Computed values

DFT-r2SCAN gives AlMo2NbC2 (space group P63/mmc) an electron-phonon resistivity at 300 K of 45.7 μΩ-cm.
DFT-r2SCAN predicts that HoNi4Cd (space group F-43m) has a plasma energy of 3.44 eV, a square root of the mean-square Fermi velocity of 3.50 ×10⁵ m/s, a product of resistivity and mean free path of 15.5 ×10⁻¹⁶ Ω m² and a transport spin polarization of -28 %.
DFT-PBEsol gives LaC2 (space group I4/mmm) (on the lattice of EuC2) a D(E) averaged from about 0.2 eV below to about 0.2 eV above EF of 0.306 states/eV per atom and a mean Fermi speed of 7.784 10⁵ m/s.
DFT-r2SCAN gives Zn5Au4Co (space group P4/mmm) a volume dependence of the magnetic moment, ∂ln m/∂ln V of 0.92 and a bulk modulus B of 135 GPa.